Within r²SCAN+U+rVV10 shifted to the HSE06 gap, monoclinic Cl6 Pa1 Ti1 (#12) is found to have a b-axis refractive index at 589 nm of 1.85, a 589 nm refractive index for polarization 36° off the c-axis of 1.98 and a refractive index at 589 nm in a direction 53° from the a axis of 2.14. ScGa2 (Imma) was studied in DFT-r2SCAN, where its real dielectric function ε1(633 nm) equals 7.1 and its imaginary part of the dielectric function at 633 nm equals 21. Within DFT-r2SCAN, cubic Ba2 In1 O6 Re1 (#225) is found to have a partial DOS of Ba 5d states at EF per eV and Ba atom of 0.082, a partial DOS of In 5s states at EF per eV and In atom of 0.001, a partial DOS of In 5p states at EF per eV and In atom of 0.039, a partial DOS of Re 5d states at EF per eV and Re atom of 2.49 and a partial DOS of O 2p states at EF per eV and O atom of 0.27. Within DFT-r2SCAN, Cu3PSe3S (Cm) is found to have a u_rms(Se) along a at 298 K of 0.099 Å, a √⟨u_b²⟩ of Se at 298 K of 0.093 Å, a square root of the c-axis mean-square displacement (MSD) of Se at 298 K of 0.101 Å, a u_rms(S) along a at 298 K of 0.093 Å, a √⟨u_b²⟩ of S at 298 K of 0.100 Å and a square root of the c-axis mean-square displacement (MSD) of S at 298 K of 0.091 Å.